When WMo₂S₂Se₄ (space group No. 8) is calculated with GFN1-xTB (tight binding), the unit cell volume is 335.4 Å³ and the number of formula units Z is 2.
We ran DFT-r2SCAN on Sc11Ta3O24 (space group P1) and found that its unit cell volume (38 atoms) is 431.7 Å³.
We ran r²SCAN+D3(BJ) on SbSeI (space group No. 62) and found that its unit cell volume (Z = 4) is 385.0 Å³.
When SrAl₂ZrO₆ (space group No. 155) is calculated with rigid-ion Morse (force field), the unit cell volume (hexagonal axes) is 311.9 Å³, the number of atoms in the cell is 30 and the volume per atom is 10.40 Å³.
We ran PET-OMAD-S (machine-learned potential) on Zn₆GaSb (space group No. 187) and found that its unit cell volume (8 atoms) is 136.4 Å³.
We ran DFT-r2SCAN on Bi4Nb10TcTeO36 (space group P1) and found that its unit cell volume (52 atoms) is 673.9 Å³.
When Ru₅Si₃ (space group No. 55) is calculated with DFT-r2SCAN, the unit cell volume is 205.8 Å³ and the number of formula units Z is 2.
We ran DFT-r2SCAN on CaSO₄ (space group No. 31) and found that its unit cell volume (Z = 2) is 153.4 Å³.